{"compound": "YAgHfS4", "space_group": "Imma, no. 74", "system": "at 600 K", "method": "r2SCAN meta-GGA", "lattice thermal conductivity (a) [W/(m K)]": 1.2, "lattice thermal conductivity (b) [W/(m K)]": 0.99, "lattice thermal conductivity (c) [W/(m K)]": 0.98}
{"compound": "CaLaRh2Al", "space_group": "Imm2, no. 44", "method": "r2SCAN meta-GGA", "reflectance (450 nm) [%]": 48, "reflectance (550 nm) [%]": 46, "reflectance (633 nm) [%]": 49, "reflectance (650 nm) [%]": 49}
{"compound": "anatase titanium dioxide(1 0 1) surface", "space_group": "I41/amd, no. 141", "system": "10.5 Å film", "observed": "TiO2 (anatase, I41/amd): surface electron affinity = 4.2 eV", "method": "r2SCAN meta-GGA", "surface electron affinity [eV]": 4.89}
{"compound": "LaCo3Ge2", "space_group": "P63/mmc", "method": "r2SCAN meta-GGA", "absorption of a small sphere in water (400 to 700 nm) [μm²/μm³]": 19, "absorption of a small sphere in water (700 to 1350 nm) [μm²/μm³]": 5.5}
{"compound": "LaCoH6", "space_group": "R-3m, no. 166", "method": "PET-OMat-S (machine-learned potential)", "lowest optical phonon at the zone centre (negative if imaginary) [cm⁻¹]": 85.70}
{"compound": "δ-NbN(100)/Rb2Te(111) stack, fit 2", "method": "r2SCAN+rVV10", "shortest distance across [Å]": 3.12, "interface dipole [eV]": 1.58}
{"compound": "BaAuAl2Si", "space_group": "I4mm, no. 107", "method": "r2SCAN meta-GGA", "permittivity at 633 nm (ε1)": 13, "permittivity at 633 nm (ε2)": 20}
{"compound": "FeRhPt6", "space_group": "P4/mmm, no. 123", "method": "r2SCAN meta-GGA", "states at the Fermi level [per eV per atom]": 0.99}
{"compound": "C13H12Cl2N2OZn", "space_group": "P-1, no. 2", "method": "rVV10", "remark": "doubtful: the cell isn't fully relaxed", "computed smallest direct gap [eV]": 2.082}
{"compound": "Li4Ba2Ca2Sb3As", "space_group": "Cm, no. 8", "method": "HSE06 hybrid DFT", "volume [Å³/atom]": 26.8}
{"compound": "FeCoSi2", "space_group": "P4/mmm, no. 123", "method": "DFT-LDA", "density of states within about 0.2 eV of the Fermi level [states/eV per atom]": 0.785, "mean Fermi velocity [10⁵ m/s]": 2.247, "spin polarisation near the Fermi level [%]": 20.36, "largest spin moment on one atom [μB]": 0.363}
{"compound": "GaAs0.0625P0.375Sb0.5625/InP on InP(110)", "method": "HSE06 + SOC", "electron barrier from the first layer into the second [eV]": -0.299, "hole barrier from the first layer into the second [eV]": 0.792, "computed first layer's gap [eV]": 0.892, "computed second layer's gap [eV]": 1.384}